DFT results

compound, symmetry, system, experiment, functional, remark, result
Pt(111)/SiO2(101) [I-42d], -, -, "Pt on SiO2 (amorphous): Schottky barrier for electrons = 4.18 eV (film, 298 K, photoemission)", r2SCAN+rVV10 with HSE06 band edges, this method failed a lab check: a barrier's change between two metals on one substrate, barrier height ΦBn 3.99 eV; barrier height ΦBp 3.84 eV
KAuH2S2, Pm, constrained to the RbAuH2S2 lattice, -, DFT-PBEsol, -, CBM effective mass 0.23 m_0